DFT results

Formula & Symmetry & Theory & Remark & ΔE‡(N$_2$* dissociation, RPBE) [eV] \\
\hline
CaMg$_4$Zn(10$\bar{1}$0) surface & P$\bar{6}$m2, no. 187 & RPBE & on the CaMg side of (10−10), next to Ca and Mg & 0.37 \\